Computed values

Ba2CaNAs (P4/mmm) by LDA → volume of the unit cell 134.5 Å³, number of atoms in the cell 5